Calculated properties

| Crystal | Symmetry | Method | Result |
|---|---|---|---|
| AsPS6Ti | R3 | r²SCAN+D3(BJ)-ATM | unit cell volume (hexagonal axes, 27 atoms) 618.9 Å³ |
| Ru3B | Cmcm | PBEsol | unit cell volume (Z = 4) 183.9 Å³ |
| CaB4O6F2 | P-1 | r²SCAN+rVV10 | unit cell volume 295.1 Å³; number of atoms in the cell 26 |
| HfScN2 | P4/mmm | r2SCAN | unit cell volume (4 atoms) 45.66 Å³ |
| GeLi2O4Pb | I-42m | HSE06 | unit cell volume 193.8 Å³; number of formula units Z 2 |
| CsHf2TiTe2 | P4/mmm | r²SCAN+rVV10 | unit cell volume (6 atoms) 156.8 Å³ |
| F6HgRb2Zn | Fm-3m | PET-MAD-S 1.6 (machine-learned potential) | unit cell volume 640.7 Å³; number of formula units Z 4 |
| BeHg3SeTe3 | Pmm2 | HSE06 | unit cell volume (Z = 1) 241.5 Å³ |
| Ru2ScZr | P4/mmm | r²SCAN+rVV10 | unit cell volume 66.94 Å³; number of atoms in the cell 4 |
| MgMnTe2 | P-4m2 | PBE | unit cell volume 130.6 Å³; number of atoms in the cell 4 |
| IrSbTh | F-43m | r2SCAN | unit cell volume (12 atoms) 305.8 Å³ |
| C5GePbSi3 | R3m | PBEsol | unit cell volume (hexagonal axes) 361.1 Å³; number of atoms in the cell 30 |